SrAg₃In₄ intermetallic (P4/mmm) was studied in DFT (r2SCAN), where its Vzz(Sr) equals 3.88 ×10²¹ V/m², its (Vxx − Vyy)/Vzz at the Sr site equals 0.00, its Sr NQCC (absolute value) equals 28.6 MHz, its Sr NQR frequency ν_NQR (highest line) equals 4.77 MHz, its Vzz(In) equals 3.06 ×10²¹ V/m² and its (Vxx − Vyy)/Vzz at the In site equals 0.89.
the yttrium palladium arsenide Y₂Pd₁₂As₇ (P3̄) was studied in DFT (r2SCAN), where its Vzz(Y) equals -0.80 ×10²¹ V/m² and its (Vxx − Vyy)/Vzz at the Y site equals 0.00.
Within DFT (r2SCAN), Mg₃Ga₄Al₂ intermetallic (C2/m) is found to have a Vzz(Al) of -1.32 ×10²¹ V/m², a (Vxx − Vyy)/Vzz at the Al site of 0.36, an Al NQCC (absolute value) of 4.68 MHz and an Al NQR frequency ν_NQR (highest line) of 1.37 MHz.
Within DFT (r2SCAN), orthorhombic niobium oxyphosphate is found to have a Vzz(Nb) of 3.00 ×10²¹ V/m², a (Vxx − Vyy)/Vzz at the Nb site of 0.26, a Nb NQCC (absolute value) of 23.2 MHz, a Nb NQR frequency ν_NQR (highest line) of 3.84 MHz, a Vzz(P) of 0.76 ×10²¹ V/m² and a (Vxx − Vyy)/Vzz at the P site of 0.99.
RaP₂F₁₂ (P1) was studied in r²SCAN+rVV10, where its Vzz(Ra) equals 11.5 ×10²¹ V/m² and its (Vxx − Vyy)/Vzz at the Ra site equals 0.46.
the yttrium gold carbide Y₄AuC₂ (Cmcm) was studied in DFT (r2SCAN), where its Vzz(C) equals -0.36 ×10²¹ V/m² and its (Vxx − Vyy)/Vzz at the C site equals 0.94.
SrLaRh2In4 (Amm2) was studied in DFT (r2SCAN), where its Vzz(Sr) equals 5.49 ×10²¹ V/m², its (Vxx − Vyy)/Vzz at the Sr site equals 0.83, its Sr NQCC (absolute value) equals 40.5 MHz, its Sr NQR frequency ν_NQR (highest line) equals 6.35 MHz, its Vzz(La) equals 6.50 ×10²¹ V/m² and its (Vxx − Vyy)/Vzz at the La site equals 0.36.
BiBaTe₂F (P4/nmm) was studied in r²SCAN+rVV10, where its Vzz(Ba) equals 6.03 ×10²¹ V/m², its (Vxx − Vyy)/Vzz at the Ba site equals 0.00, its Ba NQCC (absolute value) equals 34.4 MHz, its Ba NQR frequency ν_NQR (highest line) equals 17.2 MHz, its Vzz(Bi) equals -33.4 ×10²¹ V/m² and its (Vxx − Vyy)/Vzz at the Bi site equals 0.00.
NaZnP (P4/nmm) was studied in DFT (r2SCAN), where its Vzz(Na) equals -0.064 ×10²¹ V/m², its (Vxx − Vyy)/Vzz at the Na site equals 0.00, its Na NQCC (absolute value) equals 0.160 MHz, its Na NQR frequency ν_NQR (highest line) equals 0.080 MHz, its Vzz(Zn) equals -0.69 ×10²¹ V/m² and its (Vxx − Vyy)/Vzz at the Zn site equals 0.00.
Within r²SCAN+rVV10, Ba₈P₃NCl₄ (R3̄m) is found to have a Vzz(P) of 1.29 ×10²¹ V/m², a (Vxx − Vyy)/Vzz at the P site of 0.49, a Vzz(N) of 0.67 ×10²¹ V/m², a (Vxx − Vyy)/Vzz at the N site of 0.00, a N NQCC (absolute value) of 0.332 MHz and a N NQR frequency ν_NQR (highest line) of 0.249 MHz.
the manganese iron indium carbide Mn₂FeInC (P4/mmm) was studied in DFT (r2SCAN), where its Vzz(In) equals -2.66 ×10²¹ V/m², its (Vxx − Vyy)/Vzz at the In site equals 0.18, its In NQCC (absolute value) equals 49.7 MHz, its In NQR frequency ν_NQR (highest line) equals 8.26 MHz, its Vzz(C) equals 0.80 ×10²¹ V/m² and its (Vxx − Vyy)/Vzz at the C site equals 0.94.
Sr₂InSn₅ intermetallic (Immm) was studied in DFT (r2SCAN), where its Vzz(Sr) equals 6.77 ×10²¹ V/m², its (Vxx − Vyy)/Vzz at the Sr site equals 0.11, its Sr NQCC (absolute value) equals 49.9 MHz, its Sr NQR frequency ν_NQR (highest line) equals 8.31 MHz, its Vzz(In) equals -6.67 ×10²¹ V/m² and its (Vxx − Vyy)/Vzz at the In site equals 0.57.